First-principles data

SevenNet-l3i5 (machine-learned potential) run on CaCo2GeSi (space group I4mm, No. 107) finished: conventional cell volume (10 atoms) = 156.3 Å³
DFT (r2SCAN) run on Cr5Se8Zn (space group C2/m, No. 12) finished: conventional cell volume = 562.0 Å³, number of formula units Z = 2